First-principles data

compound  symmetry  system  functional  remark  result
MgCo(OH)2Cl2  P3m1  -  r²SCAN+U+rVV10  -  E_f -1.59 eV/atom
La(H2PO2)3  P-1  (001) surface, ending in O over H2P and H, from the bulk band edges  HSE06  -  surface electron affinity 1.03 eV
tetragonal GeTa2C2Sn  #119  -  PBEsol  -  lowest q = 0 optical phonon frequency ν_opt (minus sign if imaginary) -64.90 cm^-1
trigonal SrAcOsO6  #163  -  HSE06  -  computed Eg (direct) 1.08 eV
orthorhombic ZnGaCrO4  #74  -  r²SCAN+U  -  one-dimensional rms displacement of Zn atoms at 298 K 0.069 Å; one-dimensional rms displacement of Ga atoms at 298 K 0.061 Å; one-dimensional rms displacement of Cr atoms at 298 K 0.056 Å; one-dimensional rms displacement of O atoms at 298 K 0.066 Å
hexagonal Nb2SiC  #194  under biaxial strain of +1% in the (0001) plane  PET-OMAD-S (machine-learned potential)  -  E(ε) − E(0) 2.172 meV atom⁻¹; mean in-plane stress σ∥ (positive = tensile) 2.566 GPa
trigonal Cs3Sb2Br6Cl3  #164  -  r²SCAN+rVV10  -  VBM-referenced center of mass of the occupied Br 4p partial DOS -2.39 eV; Cl 3p orbital occupancy per atom 5.6; VBM-referenced center of mass of the occupied Cl 3p partial DOS -2.87 eV
orthorhombic MgSnN2  -  lithium-for-magnesium substitution  DD-RSH-CAM  further charges may be stable  (0/1−) CTL above the VBM 1.21 eV; (0/1−) CTL below the CBM 1.50 eV